trigonal LiCuCr2O4 (No. 164) by r²SCAN+U => unit cell volume (8 atoms) 78.24 Å³
rhombohedral NaSc6Hf7N14 (No. 148) by r²SCAN => cell volume (hexagonal axes, 84 atoms) 969.4 Å³, volume per atom 11.54 Å³
hexagonal Lu3Th (No. 194) by r²SCAN => unit cell volume 242.1 Å³, number of formula units Z 2
ZrAsTe (Immm) by r²SCAN+rVV10 => unit-cell volume (12 atoms) 273.5 Å³
monoclinic NaCu3O2 (No. 3) by MACE-MPA-0 (machine-learned potential) => conventional cell volume 176.9 Å³, number of formula units Z 2
Sc2NbVGa4Sb4 (C222) by GGA-PBEsol => unit cell volume 454.5 Å³, number of atoms in the cell 24, volume per atom 18.94 Å³
monoclinic Ca2TaN3 (No. 9) by GGA-PBE => unit cell volume 334.6 Å³, number of formula units Z 4, volume per atom 13.94 Å³
PbMg15Se8S8 (Fmm2) by r²SCANh => volume of the conventional unit cell 3199 Å³, number of formula units Z 4
orthorhombic Ru2AlB2 (No. 65) by r²SCAN => unit cell volume (10 atoms) 105.1 Å³
hexagonal EuMoN2 (No. 194) by GGA-PBE => conventional cell volume 97.60 Å³, number of formula units Z 2, volume per atom 12.20 Å³
Y2BiN2 (I4/mmm) by GGA-PBEsol => unit-cell volume 213.4 Å³, number of atoms in the cell 10
orthorhombic AlMo5W3 (No. 44) by SOGGA => cell volume V (Z = 2) 274.8 Å³, volume per atom 15.27 Å³
hexagonal WMo6C7 (No. 187) by GGA-PBEsol => unit-cell volume 142.2 Å³, number of atoms in the cell 14
hexagonal SrPt3AlSi (No. 187) by GGA-PBE => unit cell volume 109.1 Å³, number of atoms in the cell 6, volume per atom 18.18 Å³
Li2TaSbO6 (R3) by GGA-PBE => unit cell volume (hexagonal axes, Z = 3) 321.9 Å³
SnSi2Ge2 (Cm) by PET-MAD-S 1.6 (machine-learned potential) => unit cell volume 477.1 Å³, number of formula units Z 4, volume per atom 23.86 Å³